Calculated properties

[DFT (PBE)] monoclinic Pt13Ga5 in C2/m, #12: net moment per formula unit = 0.00 μB
[DFT (PBEsol)] trigonal Mn2FeO3 in P-3m1, #164 (remark: another spin order may be lower): magnetic moment per formula unit = 12.71 μB
[r2SCAN+rVV10] MgAs2Te4 in R-3m: M_tot = 0.00 μB per formula unit
[r2SCAN+rVV10] rhombohedral Sr3MgZnAs2Se2 in R3m, #160: total magnetic moment per formula unit = 0.00 μB
[TASK] tetragonal CrCo7 in P4/mmm, #123 (remark: another spin order may be lower): M_tot = 15.04 μB per formula unit
[HSE06 hybrid DFT] tetragonal TiSnO4 in P-421m, #113: net moment per formula unit = 0.00 μB
[DFT (PBE)] C15 HfMo2: net magnetic moment = 0.00 μB/formula unit
[DFT (PBEsol)] orthorhombic NdRu2CP in Cmcm, #63 (remark: another spin order may be lower): magnetic moment per formula unit = 3.22 μB
[r2SCAN meta-GGA] hexagonal barium vanadium sulfide in P63/mmc, #194: total magnetic moment per formula unit = 1.0 μB
[r2SCAN meta-GGA] Fe3Si in Pm-3m: net magnetic moment = 7.57 μB/formula unit
[DFT (PBEsol)] CuReO4 in I-4: total spin moment = 0.00 μB/formula unit
[r2SCAN meta-GGA] tetragonal MnIrAl in I4/mmm, #139: total spin moment per formula unit = 0.00 μB